Computed values

Formula, Symmetry, Case, Method, Remark, S at carrier concentration 1e+18 cm⁻³ and T = 900 K [μV K⁻¹], S at carrier concentration 1e+19 cm⁻³ and T = 900 K [μV K⁻¹], S at carrier concentration 1e+20 cm⁻³ and T = 900 K [μV K⁻¹], S at carrier concentration 1e+21 cm⁻³ and T = 900 K [μV K⁻¹]
C6H15NO8, "P21, #4", positive charge carriers (holes), r²SCAN+SOC, "The holes are so heavy that they may hop rather than move in bands, which the calculation assumes", 822, 624, 425, 225